Computed values

WO3 in P21/c, monoclinic, Fe in an interstitial position
functional: r2SCAN with HSE06 band edges
remark: further charges may be stable
zero-phonon line energy E_ZPL for capture of an electron by the defect with charge +4: 2.20 eV

Ti8Co6PdPt in P2/m, monoclinic
functional: TM
total magnetic moment per atom: 0.4 μ_B/atom

JDF-L1 (Na2TiSi4O11·2H2O)
functional: r2SCAN shifted to the HSE06 gap
real part of the refractive index at 589 nm with the electric field perpendicular to c: 1.55
n (E ∥ c, λ = 589 nm): 1.58

Pd12PtZn3 in P4/mmm
functional: r²SCAN
shortest Pd–Pd distance: 2.73 Å
distance between the nearest palladium and zinc atoms: 2.73 Å
distance between the nearest palladium and platinum atoms: 2.74 Å

KCu2VS4 in Ama2, orthorhombic
functional: r²SCAN
powder d_eff: 9.58 pm/V
largest nonlinear optical coefficient d with fundamental and second harmonic polarised in the same direction: 16.3 pm/V
Miller δ: 0.099 pm/V

Y7Rh3 in P63mc, dilute Sc solute
functional: r²SCAN
remark: it replaces Y
enthalpy of solution at saturation: 0.22 eV
change in volume on solute incorporation: -7.0 Å³ per solute atom

Mg3Zr in P4/mmm, tetragonal, neutral Kr in an interstitial position, 48-atom cell, Zr-rich
functional: SOGGA
E_f: 6.0 eV

C12H8FN3 in P-1, triclinic
functional: r2SCAN+rVV10
m_e* at 4° from [01−1]: 1.7 m₀
m_e* at 14° from [1−10]: 3.1 m₀
m_e* at 18° from [111]: 16 m₀